Calculated properties

* trigonal NaFe$_2$O$_3$ [P$\bar{3}$m1, #164]: MACE-MPA-0 (machine-learned potential) (remark: not the ground state) unit cell volume 67.04 Å³, number of formula units Z 1
* hexagonal Ta$_4$Ru$_3$ [P6/mmm, #191]: DFT-PBEsol unit cell volume 112.0 Å³, number of atoms in the cell 7, volume per atom 16.00 Å³
* rhombohedral Na$_3$SmBr$_6$ [R$\bar{3}$, #148]: r²SCAN+rVV10 unit cell volume (hexagonal axes) 929.4 Å³, number of atoms in the cell 30, volume per atom 30.98 Å³
* monoclinic Sc$_4$Zr$_2$C$_3$S$_3$ [C2/c, #15]: DFT (r2SCAN) unit cell volume (48 atoms) 737.8 Å³
* Ta3Cr7FeAl [P3m1]: DFT (r2SCAN) unit cell volume (Z = 1) 158.7 Å³
* rhombohedral LiLaTe$_2$ [R$\bar{3}$m, #166]: DFT (r2SCAN) unit cell volume (hexagonal axes) 385.3 Å³, number of formula units Z 3
* K3FeAs2 [Ibam]: DFT (r2SCAN) unit cell volume 727.9 Å³, number of atoms in the cell 24, volume per atom 30.33 Å³
* rhombohedral CaSrF$_4$ [R$\bar{3}$m, #166]: optB88-vdW unit cell volume (hexagonal axes) 267.7 Å³, number of formula units Z 3
* Ca(OH)2 [P21/c]: r²SCAN+rVV10 unit cell volume 185.8 Å³, number of atoms in the cell 20, volume per atom 9.290 Å³
* orthorhombic Cs$_3$Au$_2$I [Cmmm, #65]: r²SCAN+rVV10 unit cell volume (Z = 2) 486.1 Å³
* rhombohedral AgAuF$_6$ [R$\bar{3}$, #148]: DFT (r2SCAN) unit cell volume (hexagonal axes, 24 atoms) 405.4 Å³
* tetragonal La$_4$Pd$_{12}$P [I4mm, #107]: DFT (r2SCAN) unit cell volume 628.3 Å³, number of atoms in the cell 34, volume per atom 18.48 Å³
* triclinic Pd$_3$BrCl$_5$ [P$\bar{1}$, #2]: r²SCAN+rVV10 unit cell volume 418.7 Å³, number of formula units Z 2
* BaSi2 [R-3m]: DFT-PBEsol unit cell volume (hexagonal axes) 238.3 Å³, number of formula units Z 3
* monoclinic Y$_3$Sc$_2$BN$_6$ [Cm, #8]: SevenNet-0 (machine-learned potential) unit cell volume (24 atoms) 311.6 Å³
* B1 vanadium monocarbide: optB86b-vdW unit cell volume (Z = 4) 71.07 Å³, volume per atom 8.884 Å³
* orthorhombic cobalt digermanide (CoGe$_2$) [Cmce, #64]: CHGNet 0.3.0 (machine-learned potential) unit cell volume (Z = 8) 353.2 Å³
* trigonal LiPt$_5$Cu$_3$ [P$\bar{3}$m1, #164]: DFT (r2SCAN) unit cell volume (Z = 4) 496.4 Å³
* Mg2Nb2O7 [C2/m]: r²SCAN+rVV10 unit cell volume 293.9 Å³, number of atoms in the cell 22
* tetragonal aluminium arsenate (AlAsO$_4$) [I4$_1$/amd, #141]: MS0 unit cell volume (24 atoms) 238.3 Å³, volume per atom 9.930 Å³
* tetragonal In$_3$P$_2$As [I$\bar{4}$m2, #119]: DFT (r2SCAN) unit cell volume 319.4 Å³, number of formula units Z 2, volume per atom 26.62 Å³
* trigonal Ga$_8$Se$_5$S$_3$ [P3m1, #156]: SevenNet-0+D3(BJ) (machine-learned potential) unit cell volume 378.0 Å³, number of formula units Z 1, volume per atom 23.62 Å³
* cubic In$_3$GaP$_4$ [P$\bar{4}$3m, #215]: RPBE unit cell volume 205.5 Å³, number of formula units Z 1
* GeSi [R-3m]: DFT (r2SCAN) unit cell volume (hexagonal axes) 256.7 Å³, number of formula units Z 6
* monoclinic MgRhF$_5$ [C2/c, #15]: DFT (r2SCAN) unit cell volume 359.2 Å³, number of formula units Z 4
* rhombohedral Cu$_2$Ge$_2$Te$_3$ [R$\bar{3}$m, #166]: hybrid DFT (HSE06) unit cell volume (hexagonal axes) 493.1 Å³, number of formula units Z 3, volume per atom 23.48 Å³
* tetragonal Ga$_2$AlNSb$_2$ [I$\bar{4}$m2, #119]: hybrid DFT (HSE06) unit cell volume 247.3 Å³, number of formula units Z 2, volume per atom 20.61 Å³
* triclinic Mn$_5$(AsF$_6$)$_2$F$_{18}$ [P$\bar{1}$, #2]: r²SCAN+U unit cell volume 447.0 Å³, number of atoms in the cell 37, volume per atom 12.08 Å³
* Cr23C6 [Fm-3m]: B3LYP unit cell volume 1408 Å³, number of formula units Z 4
* trigonal indium(I) selenide (In$_2$Se) [P$\bar{3}$m1, #164]: PET-OMAD-S (machine-learned potential) unit cell volume (Z = 1) 79.81 Å³
* hexagonal Ti$_3$Pd$_3$GeSi$_2$ [P$\bar{6}$2m, #189]: DFT-PBEsol unit cell volume 133.6 Å³, number of formula units Z 1
* monoclinic Pb$_4$SSe$_2$Te [C2/m, #12]: DFT-PBEsol unit cell volume (16 atoms) 461.8 Å³